Computed values

formula, symmetry, theory, remark, result
La3RhO6, R-3, r2SCAN + spin-orbit coupling, "The undoped crystal's own electrons and holes change the coefficient by 10 μV/K or more up to 10¹⁸ per cm³ at 900 K, and the second set's often at heavier doping and lower temperature too. Those values hang on the gap, and on giving electrons and holes the same relaxation time. r2SCAN usually makes a gap too narrow. HSE06 gives these bands a gap of 3.23 eV; The holes are so heavy that they may hop rather than move in bands, which the calculation assumes", "S_a (undoped, 900 K) -656 uV/K; undoped thermopower at 900 K with ∇T along c -521 uV/K"
barium strontium zinc phosphide (BaSrZnP2), "Cmc2_1, orthorhombic", HSE06 + spin-orbit coupling, -, "S_a (undoped, 600 K) -476 uV/K; S_a (undoped, 900 K) -382 uV/K; thermopower S (undoped, b direction, 900 K) 100 uV/K"
tetradymite-type Sb2Te2Se, R-3m, HSE06 + spin-orbit coupling, -, Seebeck coefficient α at 300 K without doping -27 uV/K
thorium aluminum hydride (Th2AlH4), "I4/mcm, tetragonal", HSE06 + spin-orbit coupling, -, "S_a (undoped, 300 K) 1 uV/K; S_a (undoped, 600 K) 0 uV/K; S_a (undoped, 900 K) -1 uV/K; undoped thermopower at 300 K with ∇T along c 8 uV/K; undoped thermopower at 600 K with ∇T along c 15 uV/K; undoped thermopower at 900 K with ∇T along c 17 uV/K"
Hg2Ge2AsP3, C2, r2SCAN + spin-orbit coupling, "The undoped crystal's own electrons and holes change the coefficient by 10 μV/K or more up to 10¹⁸ per cm³ at 300 K, up to 10¹⁹ at 600 K and up to 10¹⁹ at 900 K, and the second set's often at heavier doping and lower temperature too. Those values, of which some even have their sign reversed, hang on the gap, and on giving electrons and holes the same relaxation time. r2SCAN usually makes a gap too narrow. HSE06 gives these bands a gap of 0.49 eV", Seebeck coefficient α at 300 K without doping -116 uV/K; Seebeck coefficient α at 600 K without doping -80 uV/K; Seebeck coefficient α at 900 K without doping -65 uV/K
lanthanum yttrium nitride (La4YN5), "I4, tetragonal", r2SCAN + spin-orbit coupling, "The undoped crystal's own electrons and holes change the coefficient by 10 μV/K or more up to 10¹⁹ per cm³ at 600 K and up to 10²⁰ at 900 K, and the second set's often at heavier doping and lower temperature too. Those values, of which some even have their sign reversed, hang on the gap, and on giving electrons and holes the same relaxation time. r2SCAN usually makes a gap too narrow. HSE06 gives these bands a gap of 0.92 eV", "S_a (undoped, 300 K) -540 uV/K; S_a (undoped, 600 K) -295 uV/K; S_a (undoped, 900 K) -218 uV/K; undoped thermopower at 300 K with ∇T along c 542 uV/K; undoped thermopower at 600 K with ∇T along c 341 uV/K; undoped thermopower at 900 K with ∇T along c 263 uV/K"
SnNS, P21/c, r2SCAN + spin-orbit coupling, -, undoped thermopower at 900 K with ∇T along the direction of best electrical conduction -93 uV/K
potassium mercury antimonide (KHgSb), "P6_3/mmc, hexagonal", HSE06 + spin-orbit coupling, -, Seebeck coefficient α at 300 K without doping -259 uV/K; Seebeck coefficient α at 600 K without doping -157 uV/K; Seebeck coefficient α at 900 K without doping -128 uV/K
BaYCuSeS2, "Cmcm, orthorhombic", r2SCAN + spin-orbit coupling, -, Seebeck coefficient α at 900 K without doping -319 uV/K
lithium barium arsenide (LiBaAs), "P-6m2, hexagonal", r2SCAN + spin-orbit coupling, "The undoped crystal's own electrons and holes change the coefficient by 10 μV/K or more up to 10¹⁸ per cm³ at 900 K, and the second set's often at heavier doping and lower temperature too. Those values hang on the gap, and on giving electrons and holes the same relaxation time. r2SCAN usually makes a gap too narrow. HSE06 gives these bands a gap of 1.20 eV", "S_a (undoped, 600 K) -265 uV/K; S_a (undoped, 900 K) -111 uV/K; undoped thermopower at 600 K with ∇T along c -55 uV/K; undoped thermopower at 900 K with ∇T along c 43 uV/K"
potassium samarium telluride (KSmTe2), "R-3m, rhombohedral", r2SCAN + spin-orbit coupling, -, Seebeck coefficient α at 600 K without doping 5 uV/K; Seebeck coefficient α at 900 K without doping -87 uV/K
strontium lanthanum tantalum nitride (SrLa2Ta2N6), "I4/mmm, tetragonal", r2SCAN + spin-orbit coupling, "The undoped crystal's own electrons and holes change the coefficient by 10 μV/K or more up to 10¹⁹ per cm³ at 600 K and up to 10²⁰ at 900 K, and the second set's often at heavier doping and lower temperature too. Those values, of which some even have their sign reversed, hang on the gap, and on giving electrons and holes the same relaxation time. r2SCAN usually makes a gap too narrow. HSE06 gives these bands a gap of 0.84 eV", Seebeck coefficient α at 300 K without doping -330 uV/K; Seebeck coefficient α at 600 K without doping -166 uV/K; Seebeck coefficient α at 900 K without doping -120 uV/K
Bi2Ge3Se6, R3m, HSE06 + spin-orbit coupling, -, Seebeck coefficient α at 300 K without doping -3 uV/K; Seebeck coefficient α at 600 K without doping -7 uV/K; Seebeck coefficient α at 900 K without doping -10 uV/K
PdP2, C2/c, r2SCAN + spin-orbit coupling, "The undoped crystal's own electrons and holes change the coefficient by 10 μV/K or more up to 10¹⁸ per cm³ at 600 K and up to 10¹⁹ at 900 K, and the second set's often at heavier doping and lower temperature too. Those values, of which some even have their sign reversed, hang on the gap, and on giving electrons and holes the same relaxation time. r2SCAN usually makes a gap too narrow. HSE06 gives these bands a gap of 0.99 eV", Seebeck coefficient α at 300 K without doping -511 uV/K; Seebeck coefficient α at 600 K without doping -228 uV/K; Seebeck coefficient α at 900 K without doping -136 uV/K
niobium iridium sulfide (NbIrS4), "Pmn2_1, orthorhombic", r2SCAN + spin-orbit coupling, "The undoped crystal's own electrons and holes change the coefficient by 10 μV/K or more up to 10¹⁸ per cm³ at 300 K, up to 10²⁰ at 600 K and up to 10²⁰ at 900 K, and the second set's often at heavier doping and lower temperature too. Those values, of which some even have their sign reversed, hang on the gap, and on giving electrons and holes the same relaxation time. r2SCAN usually makes a gap too narrow. HSE06 gives these bands a gap of 0.85 eV", undoped thermopower at 300 K with ∇T along c 403 uV/K; undoped thermopower at 600 K with ∇T along c 320 uV/K; undoped thermopower at 900 K with ∇T along c 234 uV/K
barium silver tin selenide (BaAg2SnSe4), "I222, orthorhombic", r2SCAN + spin-orbit coupling, "The undoped crystal's own electrons and holes change the coefficient by 10 μV/K or more up to 10¹⁸ per cm³ at 600 K and up to 10¹⁹ at 900 K, and the second set's often at heavier doping and lower temperature too. Those values hang on the gap, and on giving electrons and holes the same relaxation time. r2SCAN usually makes a gap too narrow. HSE06 gives these bands a gap of 0.88 eV", "S_a (undoped, 300 K) -237 uV/K; S_a (undoped, 600 K) -130 uV/K; S_a (undoped, 900 K) -61 uV/K; thermopower S (undoped, b direction, 300 K) 59 uV/K; thermopower S (undoped, b direction, 600 K) 72 uV/K; thermopower S (undoped, b direction, 900 K) 114 uV/K"
Al2GeSe, "I-42d, tetragonal", HSE06 + spin-orbit coupling, -, "S_a (undoped, 900 K) -337 uV/K; undoped thermopower at 900 K with ∇T along c -338 uV/K"
rhodium tin sulfide (RhSnS), "P2_1/c, monoclinic", r2SCAN + spin-orbit coupling, "The undoped crystal's own electrons and holes change the coefficient by 10 μV/K or more up to 10¹⁸ per cm³ at 300 K, up to 10¹⁹ at 600 K and up to 10²⁰ at 900 K, and the second set's often at heavier doping and lower temperature too. Those values hang on the gap, and on giving electrons and holes the same relaxation time. r2SCAN usually makes a gap too narrow. HSE06 gives these bands a gap of 0.53 eV", intrinsic Seebeck coefficient along the least conductive principal axis at 300 K 308 uV/K; intrinsic Seebeck coefficient along the least conductive principal axis at 600 K 150 uV/K; intrinsic Seebeck coefficient along the least conductive principal axis at 900 K 96 uV/K
silver cadmium aluminum telluride (AgCdAlTe3), "Cm, monoclinic", r2SCAN + spin-orbit coupling, "The undoped crystal's own electrons and holes change the coefficient by 10 μV/K or more up to 10¹⁸ per cm³ at 900 K, and the second set's often at heavier doping and lower temperature too. Those values hang on the gap, and on giving electrons and holes the same relaxation time. r2SCAN usually makes a gap too narrow. HSE06 gives these bands a gap of 1.22 eV", undoped thermopower at 600 K with ∇T along the direction of best electrical conduction -162 uV/K; undoped thermopower at 900 K with ∇T along the direction of best electrical conduction -144 uV/K; zero-doping Seebeck coefficient at 600 K in the second most conductive principal direction -520 uV/K; zero-doping Seebeck coefficient at 900 K in the second most conductive principal direction -322 uV/K; intrinsic Seebeck coefficient along the least conductive principal axis at 600 K -795 uV/K; intrinsic Seebeck coefficient along the least conductive principal axis at 900 K -558 uV/K
CdGeAsP, "Cc, monoclinic", r2SCAN + spin-orbit coupling, "The undoped crystal's own electrons and holes change the coefficient by 10 μV/K or more up to 10¹⁸ per cm³ at 900 K, and the second set's often at heavier doping and lower temperature too. Those values hang on the gap, and on giving electrons and holes the same relaxation time. r2SCAN usually makes a gap too narrow. HSE06 gives these bands a gap of 1.06 eV", Seebeck coefficient α at 600 K without doping -356 uV/K; Seebeck coefficient α at 900 K without doping -244 uV/K
silver zinc indium telluride (AgZnInTe3), "Cm, monoclinic", r2SCAN + spin-orbit coupling, "The undoped crystal's own electrons and holes change the coefficient by 10 μV/K or more up to 10¹⁸ per cm³ at 600 K and up to 10¹⁹ at 900 K, and the second set's often at heavier doping and lower temperature too. Those values hang on the gap, and on giving electrons and holes the same relaxation time. r2SCAN usually makes a gap too narrow. HSE06 gives these bands a gap of 0.87 eV", Seebeck coefficient α at 300 K without doping -465 uV/K; Seebeck coefficient α at 600 K without doping -253 uV/K; Seebeck coefficient α at 900 K without doping -176 uV/K
Ba8Bi4H2O, "I4/mmm, tetragonal", r2SCAN + spin-orbit coupling, "The undoped crystal's own electrons and holes change the coefficient by 10 μV/K or more up to 10¹⁸ per cm³ at 600 K and up to 10¹⁹ at 900 K, and the second set's often at heavier doping and lower temperature too. Those values hang on the gap, and on giving electrons and holes the same relaxation time. r2SCAN usually makes a gap too narrow", Seebeck coefficient α at 600 K without doping 57 uV/K; Seebeck coefficient α at 900 K without doping 55 uV/K
ordered Mg0.2Cd0.8Te, "I-4m2, tetragonal", HSE06 + spin-orbit coupling, -, "S_a (undoped, 900 K) -568 uV/K; undoped thermopower at 900 K with ∇T along c -695 uV/K"
AgPSe3, "C2/m, monoclinic", r2SCAN + spin-orbit coupling, "The undoped crystal's own electrons and holes change the coefficient by 10 μV/K or more up to 10¹⁹ per cm³ at 900 K, and the second set's often at heavier doping and lower temperature too. Those values hang on the gap, and on giving electrons and holes the same relaxation time. r2SCAN usually makes a gap too narrow. HSE06 gives these bands a gap of 1.53 eV", Seebeck coefficient α at 600 K without doping 10 uV/K; Seebeck coefficient α at 900 K without doping -2 uV/K